When Ir3Zn2Ga2 (R-3m) is calculated with DFT-r2SCAN, the shear modulus μ is 55.0 GPa, the modulus of elasticity in tension is 150 GPa, the ν is 0.37, the calculated density is 13.4 g/cc, the B is 187 GPa and the elastic anisotropy (universal index) is 0.67. We ran DFT-r2SCAN on monoclinic Al2SnO5 (C2/c, No. 15) and found that its total magnetic moment per atom is 0.00 μB/atom. When YInSi2O7 (C2) is calculated with DFT-r2SCAN, the hole effective mass (harmonic mean over directions) is 2.517 m_0, the Hill-averaged shear modulus GH is 63.42 GPa, the VRH Young's modulus is 167.2 GPa, the maximum phonon frequency at Γ (simulation cell) is 1087 1/cm, the ΔE_mix vs. C2/m In2Si2O7 and C2/m Y2Si2O7 is 5.158 meV atom⁻¹ and the Poisson's ratio from the Hill-averaged bulk and shear moduli is 0.318. We ran DFT-r2SCAN on rhombohedral Sr3Th3NpN8 (R-3m, No. 166) and found that its modulus of the Np atomic spin moment with SO coupling is 1.04 μ_B.